DFT results

## Al3P2Sb in #119
PET-OMat-S (machine-learned potential) results
volume of the conventional unit cell: 284.0 Å³
number of formula units Z: 2
volume per atom: 23.67 Å³

## RbKSiTe3 in P-1
r2SCAN+rVV10 results
conventional cell volume (Z = 2): 463.0 Å³
volume per atom: 38.58 Å³

## Ti3SnO8 in #21
MACE-MPA-0 (machine-learned potential) results
cell volume V: 297.5 Å³
number of formula units Z: 2

## Sc4Te in #114
PET-OMat-S (machine-learned potential) results
volume of the unit cell (10 atoms): 249.7 Å³